Simulation summary

r2SCAN + SOC predicts that n-type conduction in gamma-indium(II) selenide [R3m] has a highest power factor over relaxation time (300 K) of 1.4 ×10¹⁰ W/(m K² s), a highest power factor over relaxation time (600 K) of 3.8 ×10¹⁰ W/(m K² s) and a highest power factor over relaxation time (900 K) of 14 ×10¹⁰ W/(m K² s).